DFT results

At the DFT (PBEsol) level, In2Al5As4Sb3 (R3m) shows a wavenumber of the lowest-lying optical phonon at the Brillouin zone centre (negative if imaginary) of 25.55 cm-1.
According to Tersoff (force field), Si3C (Imm2) (-3% biaxial strain in the (001) plane) has a wavenumber of the lowest-lying optical phonon at the Brillouin zone centre (negative if imaginary) of 171.0 cm-1.
At the MACE-MPA-0 (machine-learned potential) level, MgBi4O8 (P-1) shows a wavenumber of the lowest-lying optical phonon at the Brillouin zone centre (negative if imaginary) of 46.46 cm-1.
According to PET-OMAD-S (machine-learned potential), Ba2AuSi (R3m) has a wavenumber of the lowest-lying optical phonon at the Brillouin zone centre (negative if imaginary) of 57.54 cm-1.